First-principles data

crystal	symmetry	case	theory	remark	result	experiment
CrCaP2O7	P-1	-	r²SCAN+U	-	Néel point 7.1 K; T_MF 41 K; Weiss temperature -31 K; spin wave (SW) bandwidth W_SW 3.9 meV; speed of the fastest magnons 1.3 km s⁻¹; lowest magnon velocity 0.53 km s⁻¹	-
TiEuSbO6	P312	-	r²SCAN	-	average Bader charge of Eu 2.23 e; average Bader charge of Ti 2.36 e; average Bader charge of Sb 3.07 e; average Bader charge of O -1.28 e	-
Mo3Sb	Pm-3n	-	HSE	-	compression modulus 251 GPa	-
Li2BF5	Fddd	Zn replacing B, 1/4 substitution	WC	-	total spin moment m_s of the cell 1 μ_B; largest atomic spin magnetic moment 0.225 μ_B	-
RuPbTeO6	P312	(0001) biaxial strain, ε_∥ = +2%, ε_⊥ = 0	GGA-PBEsol	-	largest atomic spin magnetic moment 1.203 μ_B; total energy per atom referenced to zero strain 11.37 meV/atom; direction-averaged in-plane stress σ_ip (positive for tension) 6.187 GPa	-
tetragonal As2O5	-	-	r²SCAN	-	density 4.44 g/cc	As2O5 (phase not stated): density 4.32 g/cm³ (described as amorphous powder)
4H-ZnS	P63mc	Al on Zn's site, site 2a at 0 0 0, in the growth that favours it most	r²SCAN with HSE06 band edges	-	formation energy (E_F = E_g/2) -0.29 eV	-
CuMgYP2	P3m1	n-type carriers	r²SCAN + SOC	The undoped crystal's own electrons and holes change the coefficient by 10 μV/K or more up to 10¹⁹ per cm³ at 600 K and up to 10²⁰ at 900 K, and the second set's often at heavier doping and lower temperature too. Those values, of which some even have their sign reversed, hang on the gap, and on giving electrons and holes the same relaxation time. r2SCAN usually makes a gap too narrow. HSE06 gives these bands a gap of 0.77 eV	Seebeck coefficient S at T = 900 K and doping concentration 1e+18 cm⁻³ 8 uV/K; Seebeck coefficient S at T = 900 K and doping concentration 1e+19 cm⁻³ -127 uV/K; Seebeck coefficient S at T = 900 K and doping concentration 1e+20 cm⁻³ -280 uV/K; Seebeck coefficient S at T = 900 K and doping concentration 1e+21 cm⁻³ -134 uV/K	-
CuBa2C2	Immm	-	the learned potential PET-MAD, at its own relaxed structure and not DFT's	-	V_0 (MLIP-relaxed structure) 31.78 A^3/atom; E_f (MLIP energies, MLIP-relaxed geometries) -0.046 eV atom⁻¹; MLIP energy above competing phases (MLIP-relaxed structures) 85 meV/atom	-
Bi2Se3	P21/m	T/K = 300	r²SCAN+rVV10	-	lattice contribution to the thermal conductivity along a within one grain of size 100 nm 0.54 W/(m K); phonon thermal conductivity in the b direction inside one 100 nm grain 1.7 W/(m K); lattice thermal conductivity along the c axis within a single 100 nm grain 0.84 W/(m K)	-
RuNbTa2Zr2	C2/m	-	r²SCAN	-	R at 589 nm 64.44 %; RI at 589 nm 4.014; absorption index k at 589 nm 4.474; RI at 193 nm 1.340; absorption index k at 193 nm 2.721	-
melt-quenched amorphous Sb42As19Se39	-	-	r²SCAN+rVV10	a learned potential made the glass; this method failed its lab check; its conductivities tend to be low	Allen-Feldman thermal conductivity at 600 K 0.171 W/(m K)	-
Sr2Rh4CuSn3	P-4m2	-	r²SCAN	-	intraband plasma frequency 3.30 eV; RMS Fermi velocity 4.66 ×10⁵ m/s; resistivity–mean free path product (ρλ) 21.6 ×10⁻¹⁶ Ω m²; ω_p,min 2.58 eV; Drude plasma energy (maximum over directions) 3.60 eV; ρ_0λ along the best axis 18.3 ×10⁻¹⁶ Ω m²	-
cinnabar (HgS)	P3221	-	r²SCAN+rVV10	-	elastic stiffness constant C11 41.5 GPa; elastic stiffness constant C12 10.9 GPa; elastic stiffness constant C13 17.9 GPa; elastic stiffness constant C33 52.2 GPa; elastic stiffness constant C44 19.6 GPa; elastic stiffness constant C14 9.6 GPa	C11 35 GPa (α, 300 K), C12 7.02 GPa (α (cinnabar), single crystal, constant electric field), C13 8.66 GPa (α (cinnabar), single crystal, constant electric field), C33 48.6 GPa (α (cinnabar)), C44 21.4 GPa (α (cinnabar), single crystal, constant electric field)
Ru5NiMoTi	Pmm2	keeping the TiMoNiAl5 lattice	GGA-PBEsol	-	calculated E_gap 0.00 eV	-
Mg2BaGeSi	I4mm	-	r²SCAN	-	R(450 nm) 49 %; R(550 nm) 47 %; R(633 nm) 48 %; R(650 nm) 48 %	-
Al2ZnSiO6	C2/c	-	r²SCAN shifted to the HSE06 gap	-	refractive index at 41° from [001] at a wavelength of 589 nm 1.51; refractive index along the b axis at 589 nm 1.52; RI at 589 nm (vibration direction 11° from a) 1.56	-
TiHgK2S4	I-4	-	r²SCAN+rVV10	-	potassium 3p occupation number per atom 6.0; occupied K 3p band center relative to the valence band maximum -13.10 eV; mercury 5d occupation number per atom 9.9; occupied Hg 5d band center relative to the valence band maximum -6.26 eV; titanium 3d occupation number per atom 2.6; occupied Ti 3d band center relative to the valence band maximum -2.00 eV	-
Al2Mg2BaN4	Cm	-	r²SCAN	-	Pugh's ratio B/G 1.45; compressional wave velocity 7.86 km s⁻¹; shear wave velocity 4.71 km s⁻¹; mean sound speed 5.21 km s⁻¹; Debye temperature (Θ_D) 663 K; minimum phonon thermal conductivity 1.8 W/(m K)	-
BaYSe2H	P4/mmm	-	CAM-B3LYP	-	calculated minimum direct band gap 5.478 eV	-
CuTlAsO4	C2/c	-	r²SCAN	-	electron effective mass m* 7.50 m_e	-
Sc4CS2	Cmmm	-	r²SCAN	-	resistivity–mean free path product along the worst axis 32.3 ×10⁻¹⁶ Ω m²	-
HgCu2SiTe3Se	Cm	-	r²SCAN+rVV10	-	elastic stiffness constant C11 93.7 GPa; elastic stiffness constant C12 30.4 GPa; elastic stiffness constant C13 50.5 GPa; elastic stiffness constant C22 102 GPa; elastic stiffness constant C23 49.7 GPa; elastic stiffness constant C33 75.8 GPa	-
CrGe2	P6222	-	GGA-PBEsol	-	elastic tensor component C33 339.8 GPa; elastic tensor component C44 110.8 GPa; Poisson's ratio ν_H in the Hill approximation 0.225; polycrystalline P-wave velocity 6.166 km s⁻¹; shear sound speed (polycrystalline) 3.675 km s⁻¹; Θ_D (elastic) 509.0 K	-
Si (110) with a Cs2Se3 (010) overlayer, lattice match 2	-	-	r²SCAN+rVV10	-	work of separation per unit area 0.477 J/m²; d_min (film–substrate) 2.39 angstrom; dipole potential step across the interface -2.87 eV	-
V4O7F5	P1	-	r²SCAN+U shifted to the HSE06 gap	-	direct-transition absorption onset at α = 1 × 10⁴ cm⁻¹ 2.90 eV; calculated E_onset − E_g 0.07 eV; direct-transition absorption onset at α = 10 × 10⁴ cm⁻¹ 3.23 eV; 589 nm absorption coefficient due to k-conserving transitions 0.00 per μm; maximum theoretical PV efficiency for a 0.5-micrometer-thick absorber (direct absorption only) 5.2 %	-
Al5InSr2Ba3	P-6m2	-	r²SCAN	-	mean Ba Bader volume 32.6 Å3; mean Sr Bader volume 21.8 Å3; mean In Bader volume 58.6 Å3; mean Al Bader volume 29.3 Å3	-
ZrCuKSe3	Cmcm	Ba replacing K	HSE	further charges may be stable	(+/0) thermodynamic transition level above the valence band edge 1.01 eV; (+/0) thermodynamic transition level below the conduction band edge 0.00 eV	-
BiCa2LiO	P4/mmm	-	GGA-PBEsol	-	lowest zone-centre optic mode frequency (negative when imaginary) 106.1 cm-1	-
CrAlF6	R-3	(01-12) slab, outermost layer F, subsurface 2 F	r²SCAN+U	-	surface energy 0.87 J/m²	-
Mo3WSi8	P4/mmm	-	r²SCAN	-	calculated E_gap 0.00 eV	-
Al2BP2As	I-4m2	biaxial ε_∥ = -1.6%, (001) plane	PBEsol on HSE06 bands + SOC	-	orientation-averaged electron mobility at 300 K 455.0 cm2/V·s; μ_n (∥ strain plane, avg., 300 K) 633.6 cm2/V·s; 300 K electron mobility, perpendicular to the plane of strain 97.78 cm2/V·s; one-third of the trace of the hole mobility tensor at 300 K 422.8 cm2/V·s; average hole mobility in the strained plane at 300 K 442.9 cm2/V·s; mobility of holes along the normal to the strained plane at T = 300 K 382.7 cm2/V·s	-